DFT results

When kesterite-type CZGeS is calculated with r2SCAN+rVV10, the unit cell volume is 293.0 Å³ and the number of atoms in the cell is 16.